Calculated properties

1. Ba₃CaSi₈ [Cmmm]: SevenNet-l3i5 (machine-learned potential) conventional cell volume 589.8 Å³, number of formula units Z 2
2. TiCoNi₂Al₂ [Amm2]: DFT-PBEsol conventional cell volume (Z = 2) 146.8 Å³, volume per atom 12.23 Å³
3. bismuth indate (BiInO₃) [Pna2₁]: hybrid DFT (HSE06) conventional cell volume 283.6 Å³, number of atoms in the cell 20
4. LaRh₂SnP [P4/nmm]: DFT (r2SCAN) conventional cell volume (10 atoms) 196.4 Å³
5. Ti₂MoSe₂Te₄ [P3m1]: rVV10 conventional cell volume (Z = 1) 236.6 Å³
6. Y₂Ni₄AlSi₃ [P-4m2]: vdW-DF-cx conventional cell volume 149.8 Å³, number of atoms in the cell 10, volume per atom 14.98 Å³
7. PbAu₃O₆ [C2/m]: DFT (r2SCAN) conventional cell volume 294.8 Å³, number of atoms in the cell 20
8. BaCuTeF [P4/nmm]: DFT (r2SCAN) conventional cell volume (8 atoms) 184.2 Å³, volume per atom 23.02 Å³